Calculated properties

Calculations on Fe2Ni3 (Fdd2) with r2SCAN meta-GGA yield an electrons per atom (filled shells, Fe 3d) of 6.6, a band centre from the Fermi level (filled shells, Fe 3d) of -3.46 eV, an electrons per atom (filled shells, Ni 3d) of 8.8 and a band centre from the Fermi level (filled shells, Ni 3d) of -2.51 eV. Calculations on the gold molybdenum telluride AuMo6Te6 (No. 5) with r2SCAN+rVV10 yield an electrons per atom (filled shells, Te 5p) of 4.3 and a band centre from the Fermi level (filled shells, Te 5p) of -2.87 eV. With r2SCAN+rVV10, we obtain for Ba3GaS4Cl (No. 62) an electrons per atom (filled shells, Ba 5p) of 6.0, a band centre from the valence band top (filled shells, Ba 5p) of -11.94 eV, an electrons per atom (filled shells, Ga 4s) of 0.9, a band centre from the valence band top (filled shells, Ga 4s) of -7.62 eV, an electrons per atom (filled shells, Ga 4p) of 1.9 and an electrons per atom (filled shells, S 3p) of 5.2. With r2SCAN meta-GGA, we obtain for Sc2MgPd4Al (P4/mmm) an electrons per atom (filled shells, Sc 3d) of 1.8, a band centre from the Fermi level (filled shells, Sc 3d) of -2.66 eV, an electrons per atom (filled shells, Pd 4d) of 9.4, a band centre from the Fermi level (filled shells, Pd 4d) of -3.59 eV, an electrons per atom (filled shells, Al 3p) of 2.5 and a band centre from the Fermi level (filled shells, Al 3p) of -3.10 eV.